First-principles data

alpha-Zn<sub>2</sub>V<sub>2</sub>O<sub>7</sub> (#15), v<sub>V</sub><sup>×</sup>, under vanadium-rich conditions
functional: DFT (r2SCAN)
ΔE<sub>f</sub>: 12.1 eV

GeSiO<sub>4</sub> (#109), H<sub>i</sub><sup>×</sup>, 48-atom supercell, referenced to the pure elements
functional: r2SCAN+rVV10
remark: doubtful: the cell isn't fully relaxed
ΔE<sub>f</sub>: 3.6 eV

Y3Pt2Zn9 (C2/m), neutral Zn vacancy (8-fold site), 28-atom cell, from the pure elements
functional: r2SCAN+SOC
remark: doubtful: it includes the strain energy of another functional's geometry
ΔE<sub>f</sub>: 1.4 eV

low-temperature GeS<sub>2</sub> (#43), V<sub>Ge</sub><sup>×</sup>, 16b site (0.12, 0.11, 0.27), under Ge-rich conditions
functional: r2SCAN+rVV10
ΔE<sub>f</sub>: 2.2 eV

Pd<sub>5</sub>AuAl<sub>6</sub> intermetallic (#10), V<sub>Al</sub><sup>×</sup> (next to 6 Al, 2 Au and 6 Pd), 24-atom supercell, referenced to the pure elements
functional: MS-PBEl
remark: doubtful: it includes the strain energy of another functional's geometry
ΔE<sub>f</sub>: 1.6 eV

AgSbSiO5 (C2/c), neutral O vacancy, O-rich
functional: DFT (r2SCAN)
ΔE<sub>f</sub>: 3.2 eV

Ba2LaCo2TaO8 (P4/mmm), neutral Ba vacancy, 28-atom cell, from the pure elements
functional: DFT (r2SCAN)
ΔE<sub>f</sub>: 5.8 eV

ScNi6P4 (P-6m2), neutral Ni vacancy (11-fold site), 33-atom cell, from the pure elements
functional: MACE-MPA-0 (machine-learned potential)
ΔE<sub>f</sub>: 1.3 eV

MgBeCd<sub>2</sub>Te<sub>4</sub> (magnesium beryllium cadmium telluride) (#8), V<sub>Te</sub><sup>×</sup> (site 1 of 4), 48-atom supercell, referenced to the pure elements
functional: DFT (PBEsol)
remark: doubtful: it relaxed to a cell whose proportions differ from the given one's by over 8%
ΔE<sub>f</sub>: 2.9 eV

Na<sub>4</sub>Ag<sub>2</sub>BiP (sodium silver bismuth phosphide) (#38), V<sub>Na</sub><sup>×</sup>, 4d position, fractional coordinates 0, 0.17, 0, Na-rich chemical potential
functional: DFT (r2SCAN)
ΔE<sub>f</sub>: 1.6 eV

ZnCd<sub>3</sub>Se<sub>4</sub> (zinc cadmium selenide) (#215), V<sub>Se</sub><sup>×</sup>, 32-atom supercell, referenced to the pure elements
functional: DFT (LDA)
remark: doubtful: it includes the strain energy of another functional's geometry
ΔE<sub>f</sub>: 3.2 eV

Ca5Ag3 (I4/mcm), neutral Ca vacancy, Ca-rich
functional: DFT (r2SCAN)
ΔE<sub>f</sub>: 1.1 eV

Ba<sub>2</sub>PoMnO<sub>6</sub> (#225), Mn<sub>i</sub><sup>×</sup>, 40-atom supercell, referenced to the pure elements
functional: DFT (r2SCAN)
remark: not the ground state
ΔE<sub>f</sub>: 2.0 eV

TiCrN (titanium chromium nitride) (#129), V<sub>Cr</sub><sup>×</sup>, 24-atom supercell, referenced to the pure elements
functional: DFT (PBEsol)
ΔE<sub>f</sub>: 2.8 eV

TiSi<sub>5</sub>C<sub>6</sub> (#146), V<sub>Si</sub><sup>×</sup> (site 1 of 3), 48-atom supercell, referenced to the pure elements
functional: MACE-MPA-0 (machine-learned potential)
ΔE<sub>f</sub>: 5.7 eV

SrGd<sub>2</sub>O<sub>4</sub> (strontium gadolinium oxide) (#62), V<sub>O</sub><sup>×</sup>, Wyckoff 4c, x = 0.13, y = 0.25, z = 0.52, oxygen-rich
functional: DFT (r2SCAN)
ΔE<sub>f</sub>: 6.9 eV

MgCuPI (#25), P<sub>Cu</sub><sup>×</sup>, 32-atom supercell, referenced to the pure elements
functional: LAK
remark: doubtful: it includes the strain energy of another functional's geometry
ΔE<sub>f</sub>: 0.1 eV

Sr<sub>3</sub>TiAl<sub>2</sub>O<sub>9</sub> (strontium titanium aluminum oxide) (#164), V<sub>Sr</sub><sup>×</sup> (site 2 of 2), 45-atom supercell, referenced to the pure elements
functional: hybrid DFT (HSE06)
remark: doubtful: it includes the strain energy of another functional's geometry
ΔE<sub>f</sub>: 10.9 eV

KYIn<sub>2</sub>I<sub>6</sub> (potassium yttrium indium iodide) (#146), Y<sub>In</sub><sup>×</sup> (site 1 of 2), 30-atom supercell, referenced to the pure elements
functional: WC
remark: doubtful: it includes the strain energy of another functional's geometry
ΔE<sub>f</sub>: 0.3 eV

Sr<sub>6</sub>Ru<sub>3</sub>O<sub>14</sub> (strontium ruthenium oxide) (#143), V<sub>O</sub><sup>×</sup>, under oxygen-rich conditions
functional: DFT (r2SCAN)
ΔE<sub>f</sub>: 2.2 eV

In<sub>3</sub>Al<sub>2</sub>P<sub>2</sub>As<sub>3</sub> (#44), As<sub>i</sub><sup>×</sup>, 30-atom supercell, referenced to the pure elements
functional: hybrid DFT (HSE06)
remark: doubtful: it includes the strain energy of another functional's geometry
ΔE<sub>f</sub>: 3.0 eV

La2AuGa7 (P-4m2), neutral C interstitial, 30-atom cell, from the pure elements
functional: DFT (PBEsol)
ΔE<sub>f</sub>: 2.5 eV

InGa<sub>3</sub>P<sub>3</sub>As (#6), P<sub>In</sub><sup>×</sup>, 32-atom supercell, referenced to the pure elements
functional: MS1
remark: doubtful: it includes the strain energy of another functional's geometry
ΔE<sub>f</sub>: 2.2 eV

HfTi<sub>7</sub>N<sub>8</sub> (hafnium titanium nitride) (#225), V<sub>Ti</sub><sup>×</sup>, Wyckoff position 24d at (0, 0.25, 0.25), in the Ti-rich limit
functional: DFT (r2SCAN)
ΔE<sub>f</sub>: 2.7 eV